First-principles data

Formula, Symmetry, System, Theory, Remark, Computed Eg [eV]
BaCuGa, P63/mmc, -, r2SCAN, -, 0.00
FeO6OsSr, P-31m, -, HSE06, not the ground state, 0.00
Al2N4ScY, C2/m, +1.5% biaxial strain in the (001) plane, RS-DDH, -, 1.68
AsCl6KNi, P312, -, HSE06, -, 3.76
CsInF4·2H2O, C2/c, -, HSE06, -, 7.22
CdMgS2, R3m, at 3 GPa, HSE12, -, 3.43
AgInNi2, P4/mmm, -, HSE06, -, 0.00
Ba2ScCl7, P21, -, r²SCAN+rVV10, -, 3.94